DFT results

With r²SCAN, we obtain for Sn3Rh2Ti3 (P-62m) a mean Bader basin volume (Ti) of 10.8 Å³, a mean Bader basin volume (Rh) of 20.5 Å³ and a mean Bader basin volume (Sn) of 23.0 Å³.
With r²SCAN, we obtain for Rh2Y6N (P2_1/c) a mean Bader basin volume (Y) of 19.0 Å³, a mean Bader basin volume (Rh) of 39.0 Å³ and a mean Bader basin volume (N) of 16.1 Å³.
Calculations on C4H12FeN10S4 (P-1) with r2SCAN+rVV10 yield a mean Bader basin volume (Fe) of 8.6 Å³, a mean Bader basin volume (C) of 8.6 Å³, a mean Bader basin volume (N) of 13.2 Å³, a mean Bader basin volume (H) of 3.3 Å³ and a mean Bader basin volume (S) of 28.1 Å³.
With r²SCAN, we obtain for Rh5Mg2B3 (P4/mbm) a mean Bader basin volume (Mg) of 5.0 Å³, a mean Bader basin volume (Rh) of 16.6 Å³ and a mean Bader basin volume (B) of 7.8 Å³.
Calculations on BaCeP2O8 (C2/c) with r²SCAN yield a mean Bader basin volume (Ba) of 24.0 Å³, a mean Bader basin volume (Ce) of 14.9 Å³, a mean Bader basin volume (P) of 2.7 Å³ and a mean Bader basin volume (O) of 14.2 Å³.
With r²SCAN, we obtain for NiMgCa2Sr (P4/mmm) a mean Bader basin volume (Sr) of 30.5 Å³, a mean Bader basin volume (Ca) of 19.7 Å³, a mean Bader basin volume (Mg) of 22.1 Å³ and a mean Bader basin volume (Ni) of 60.4 Å³.
With r²SCAN, we obtain for Ta3La2Si4 (P2_1/c) a mean Bader basin volume (La) of 20.3 Å³, a mean Bader basin volume (Ta) of 17.2 Å³ and a mean Bader basin volume (Si) of 20.2 Å³.
Calculations on YAg5Al2 (Immm) with r²SCAN yield a mean Bader basin volume (Y) of 17.2 Å³, a mean Bader basin volume (Ag) of 21.9 Å³ and a mean Bader basin volume (Al) of 12.5 Å³.
With r²SCAN, we obtain for ZnSr3ON2 (P4/mmm) a mean Bader basin volume (Sr) of 18.0 Å³, a mean Bader basin volume (Zn) of 19.7 Å³, a mean Bader basin volume (O) of 18.0 Å³ and a mean Bader basin volume (N) of 18.6 Å³.
With r2SCAN+rVV10, we obtain for GdFrSe2 (R-3m) a mean Bader basin volume (Fr) of 40.6 Å³, a mean Bader basin volume (Gd) of 17.9 Å³ and a mean Bader basin volume (Se) of 37.6 Å³.
With r²SCAN, we obtain for Y3RhIn5 (P-62m) a mean Bader basin volume (Y) of 17.5 Å³, a mean Bader basin volume (Rh) of 24.6 Å³ and a mean Bader basin volume (In) of 27.7 Å³.
Calculations on Mn2NbTi (Fm-3m) with r²SCAN yield a mean Bader basin volume (Ti) of 9.7 Å³, a mean Bader basin volume (Nb) of 14.8 Å³ and a mean Bader basin volume (Mn) of 15.1 Å³.
With r2SCAN+rVV10, we obtain for C5H9Al3FN2O12P3 (P-1) a mean Bader basin volume (F) of 12.9 Å³.
Calculations on AgTl4K3Cl8 (R-3m) with r2SCAN+rVV10 yield a mean Bader basin volume (K) of 20.3 Å³, a mean Bader basin volume (Tl) of 32.0 Å³, a mean Bader basin volume (Ag) of 21.9 Å³ and a mean Bader basin volume (Cl) of 33.0 Å³.
With r²SCAN, we obtain for K2HI2O6Cl (Pca2_1) a mean Bader basin volume (K) of 19.9 Å³, a mean Bader basin volume (H) of 1.6 Å³, a mean Bader basin volume (I) of 17.0 Å³, a mean Bader basin volume (Cl) of 31.7 Å³ and a mean Bader basin volume (O) of 17.5 Å³.
Calculations on Sn4Co6La (P-6m2) with r²SCAN yield a mean Bader basin volume (La) of 22.1 Å³, a mean Bader basin volume (Co) of 14.5 Å³ and a mean Bader basin volume (Sn) of 21.3 Å³.
Calculations on CoFrF6 (P-1) with r2SCAN+U yield a mean Bader basin volume (Fr) of 39.2 Å³, a mean Bader basin volume (Co) of 5.7 Å³ and a mean Bader basin volume (F) of 15.1 Å³.
With r²SCAN, we obtain for NpSc3Na4Se8 (R-3m) a mean Bader basin volume (Na) of 9.6 Å³, a mean Bader basin volume (Sc) of 11.1 Å³, a mean Bader basin volume (Np) of 21.0 Å³ and a mean Bader basin volume (Se) of 36.6 Å³.
With r²SCAN, we obtain for Ni4Sr2GeAs3 (P-4m2) a mean Bader basin volume (Sr) of 16.9 Å³, a mean Bader basin volume (Ni) of 14.1 Å³, a mean Bader basin volume (Ge) of 17.9 Å³ and a mean Bader basin volume (As) of 21.0 Å³.
With r²SCAN, we obtain for AuLaOSe (Cmme) a mean Bader basin volume (La) of 19.8 Å³, a mean Bader basin volume (Au) of 22.6 Å³, a mean Bader basin volume (O) of 13.4 Å³ and a mean Bader basin volume (Se) of 27.4 Å³.
With r²SCAN, we obtain for ZrRhPd2 (P4/mmm) a mean Bader basin volume (Zr) of 12.3 Å³, a mean Bader basin volume (Rh) of 17.2 Å³ and a mean Bader basin volume (Pd) of 16.7 Å³.
With r2SCAN+rVV10, we obtain for BiLa5Se4 (Immm) a mean Bader basin volume (La) of 24.0 Å³, a mean Bader basin volume (Bi) of 42.6 Å³ and a mean Bader basin volume (Se) of 33.8 Å³.
Calculations on ReNaO2F4 (P-42_1m) with r2SCAN+rVV10 yield a mean Bader basin volume (Na) of 8.0 Å³, a mean Bader basin volume (Re) of 8.8 Å³, a mean Bader basin volume (O) of 16.2 Å³ and a mean Bader basin volume (F) of 15.3 Å³.
Calculations on DyO2H2Cl (P2_1/m) with r2SCAN+rVV10 yield a mean Bader basin volume (Dy) of 13.3 Å³, a mean Bader basin volume (O) of 12.7 Å³, a mean Bader basin volume (H) of 2.1 Å³ and a mean Bader basin volume (Cl) of 26.0 Å³.